When TiPd5Si4 (P4/mmm, tetragonal) is calculated with BEEF-vdW (remark: another spin order may be lower), the total magnetic moment per formula unit is 0.91 μB.
When tetragonal CsN3 (I4/mcm, tetragonal) is calculated with DFT (r2SCAN), the total magnetic moment per formula unit is 0.00 μB.
When IrCoNiAl (F-43m, cubic) is calculated with DFT (PBE) (remark: another spin order may be lower), the net moment is 2.18 μB/formula unit.
When CaPtN (P42/mmc, tetragonal) is calculated with r²SCAN+rVV10, the net magnetic moment is 0.00 μB per formula unit.
When Np2Ir3Pb (P63/mmc, hexagonal) is calculated with DFT (r2SCAN), the total magnetic moment is 0.00 μB/formula unit.
When Sr16AuTi6TaO32 (P4/mmm, tetragonal) is calculated with DFT (r2SCAN), the total magnetic moment per formula unit is 0.00 μB.
We ran DFT (r2SCAN) on CsCuS2 (Immm) and found that its net moment per formula unit is 0.5 μB.
We ran r²SCAN+rVV10 on K2US4 (I4/mmm) and found that its total magnetization is 0.00 μB per formula unit.
When BaCrSe3 (Pm-3m) is calculated with r²SCAN+SOC (remark: not the ground state), the magnetic moment is 2.84 μB/formula unit.
We ran DFT (r2SCAN) on Sc3Zr2Si3 (P63/mcm) and found that its total spin moment is 0.00 μB per formula unit.
We ran r²SCAN+rVV10 on CuBiSb2 (P4/nmm, tetragonal) and found that its net magnetic moment is 0.00 μB/formula unit.
We ran BEEF-vdW on LaCoGe3 (I4mm, tetragonal) and found that its net magnetic moment is 0.00 μB/formula unit.
When CoAlF6 (Fm-3m, cubic) is calculated with DFT (r2SCAN), the total magnetic moment is 0.00 μB/formula unit.
We ran DFT (r2SCAN) on Rb2Ba2Te3 (I213, cubic) and found that its total spin moment is 0.00 μB/formula unit.
We ran r²SCAN+U on Ba2NbMoO6 (Fm-3m, cubic) and found that its net magnetic moment is 0.00 μB per formula unit.
When L12 Mn3Ge (Pm-3m, cubic) is calculated with HSE12s (remark: other calculations of this phase find no net moment), the net moment is 13.63 μB/formula unit.
We ran r²SCAN+U on Ca2Fe2O5 (Fmmm, orthorhombic) and found that its total magnetic moment per formula unit is 0.00 μB.
We ran DFT (r2SCAN) on Li2CeAgBi2 (P-3m1, trigonal) and found that its net magnetic moment is 0.00 μB per formula unit.
We ran DFT (r2SCAN) on IrCoZn2 (P4/mmm, tetragonal) (remark: another spin order may be lower) and found that its net magnetic moment is 1.42 μB/formula unit.
When Sr3Ni10O17 (C2/m) is calculated with PBE+U (remark: another spin order may be lower), the net magnetic moment is 3.6 μB/formula unit.
We ran r²SCANh on NiSO4 (Cmcm, orthorhombic) (remark: in its own antiferromagnetic order) and found that its magnetic moment is 0.00 μB/formula unit.
We ran r²SCAN+rVV10 on CrTa2S6 (P-31m, trigonal) and found that its magnetic moment per formula unit is 2.00 μB.
We ran DFT (PBEsol) on NiGaF6 (R-3, rhombohedral) (remark: other calculations of this phase find no net moment) and found that its magnetic moment is 1.00 μB/formula unit.
We ran r²SCAN+rVV10 on PuSe2Br2 (P-1) and found that its magnetic moment is 0.00 μB/formula unit.
When Ni2VGa (Fm-3m) is calculated with DFT (r2SCAN), the magnetic moment is 0.00 μB per formula unit.
When CrFe5Pd (R3m) is calculated with DFT (PBEsol) (remark: another spin order may be lower), the net moment is 7.55 μB/formula unit.
When Sm3InC (Pm-3m) is calculated with DFT (r2SCAN) (remark: 4f moments left out), the magnetic moment is 0.00 μB per formula unit.
When MnAsSe4 (P-1, triclinic) is calculated with DFT (r2SCAN) (remark: another spin order may be lower), the magnetic moment is 2.42 μB per formula unit.
We ran r²SCAN+rVV10 on NbPdS3 (C2/m) and found that its net moment is 0.00 μB/formula unit.
We ran DFT (r2SCAN) on Y4GaTe3 (I-43m, cubic) and found that its total magnetization is 0.00 μB per formula unit.
When NiFeOF3 (Amm2, orthorhombic) is calculated with DFT (PBE), the total magnetic moment is 0.00 μB per formula unit.
When Ba3Ca5Te8 (R-3m, rhombohedral) is calculated with r²SCAN+rVV10, the total magnetic moment per formula unit is 0.00 μB.